r²SCAN run on La2PtCu (No. 26) finished: Im ε_inter at ħω = 3 eV = 11, Im ε_inter at ħω = 5 eV = 7.5